We ran DFT-PBEsol on SrIrZn2 (R3m) (-3% biaxial strain in the (0001) plane) and found that its atomic volume is 20.7 Å³ per atom. We ran DFT-r2SCAN on Ba2La3NpN6 (C2/m, #12) and found that its partial DOS of Ba 5d states at E_F per eV and Ba atom is 0.42, its partial DOS of La 5d states at E_F per eV and La atom is 0.56, its partial DOS of La 4f states at E_F per eV and La atom is 0.036, its partial DOS of Np 6d states at E_F per eV and Np atom is 0.065, its partial DOS of Np 5f states at E_F per eV and Np atom is 1.40 and its partial DOS of N 2p states at E_F per eV and N atom is 0.044. We ran r²SCAN with HSE06 band edges on interstitial H in Sr6Y2Al4O15 (C2) and found that its trap level E_t − E_v (+/-) is 3.80 eV and its trap depth E_c − E_t (+/-) is 1.93 eV. When orthorhombic PtSi(100)/monoclinic As2Te3(001) is calculated with r²SCAN+rVV10 with HSE06 band edges (remark: this method failed a lab check: a barrier's change between two metals on one substrate), the Schottky barrier height for electrons is 0.26 eV and the Schottky barrier height for holes is 0.41 eV. When holes in LaSiP3 (P2_1/c, #14) is calculated with HSE06 + SOC, the 300 K Seebeck coefficient when doped to 1e+18 carriers per cubic centimeter is 642 μV K⁻¹, the 300 K Seebeck coefficient when doped to 1e+19 carriers per cubic centimeter is 444 μV K⁻¹, the 300 K Seebeck coefficient when doped to 1e+20 carriers per cubic centimeter is 250 μV K⁻¹ and the 300 K Seebeck coefficient when doped to 1e+21 carriers per cubic centimeter is 63 μV K⁻¹. When CuZnAl (Imm2, #44) is calculated with DFT-r2SCAN, the formation enthalpy is -0.08 eV atom⁻¹. We ran DFT-r2SCAN on zircon-type ErVO4 (absolute temperature 300 K) and found that its median mean free path of heat carriers is 33 nm, its median v_g of heat-carrying phonons is 2.9 km s⁻¹ and its median relaxation time τ of the heat carriers is 10 ps. When K2Bi(IO3)5 (Aem2) is calculated with DFT-r2SCAN, the r2SCAN band gap before spin-orbit correction is 3.45 eV. When Na2PbPuI8 (P2/m, #10) is calculated with r²SCAN+U, the maximum spin moment within an atomic sphere is 4.45 μ_B. We ran DFT-r2SCAN on Ca2Ni12P7 (P-6, #174) and found that its ω_p is 2.5 eV, its rms Fermi velocity is 0.21 ×10⁶ m/s, its logarithmic average phonon frequency ω_log is 17 meV, its λ-weighted rms phonon frequency √⟨ω²⟩ is 24 meV, its electron-phonon coupling constant λ times mean square phonon energy is 280 meV² and its phonon energy at 50% of the integrated e-ph coupling strength λ is 17 meV. When a-Ge6Sb29Se65 is calculated with r²SCAN with HSE06's shift (remark: a learned potential made the glass; this method failed a lab check: Tauc gap, between like materials), the calculated E_g (Tauc) is 1.38 eV. When BaAlSn (P-6m2, #187) is calculated with DFT-PBEsol, the lowest zone-center optical phonon frequency (negative if imaginary) is -39.33 cm^-1. When LiCo2TeO6 (P1) is calculated with r²SCAN+U, the mean Li Bader volume is 3.1 Å^3, the mean Co Bader volume is 8.6 Å^3, the mean Te Bader volume is 8.6 Å^3 and the mean O Bader volume is 12.7 Å^3. When PdPS (Pbcn, #60) is calculated with r²SCAN+rVV10, the Pd a-axis RMS displacement at 298 K is 0.109 angstrom, the root-mean-square displacement of palladium atoms along b at 298 K is 0.067 angstrom, the rms displacement of Pd along c at 298 K is 0.065 angstrom, the P a-axis RMS displacement at 298 K is 0.102 angstrom, the root-mean-square displacement of phosphorus atoms along b at 298 K is 0.069 angstrom and the rms displacement of P along c at 298 K is 0.067 angstrom. When YMnSi (Pnma, #62) is calculated with DFT-r2SCAN, the ρ is 4.96 g/cm3. When AgMnAs2O7 (C2, #5) is calculated with r²SCAN + SOC, the Ag orbital magnetic moment (spin quantization axis along b) is 0.011 μ_B and the Mn orbital magnetic moment (spin quantization axis along b) is -0.023 μ_B.